DFT results

Q: What does HSE06 give for Ca4MgTe5 (R-3m, No. 166) (under 6 GPa pressure)?
A: The volume change is -10.86 %.

Q: What does r2SCAN give for TiSiC2 (P6_3mc, No. 186) (under 10 GPa pressure)?
A: The volume change is -4.761 %.

Task: estimate the HSE06 result for CsGeSbI6 (P312) (at 1 GPa).
Answer: volume change -9.850 %

Q: What does HSE06 give for chalcopyrite ZnSnN2 (I-42d, No. 122) (under 2.5 GPa pressure)?
A: The volume change is -1.572 %.

Task: estimate the r2SCAN+D3(BJ) result for As10Te3 (R-3m, No. 166) (under 1.5 GPa pressure).
Answer: volume change -3.673 %

Task: estimate the r2SCAN result for ordered CuS0.5Te0.5 (R3m, No. 160) (under 1.5 GPa pressure).
Answer: volume change -2.008 %

Task: estimate the r2SCAN+D3(BJ) result for BSe (R-3m, No. 166) (under 1.5 GPa pressure).
Answer: volume change -3.727 %

Task: estimate the r2SCAN result for Pd7In (I4/mmm, No. 139) (under 5 GPa pressure).
Answer: volume change -2.632 %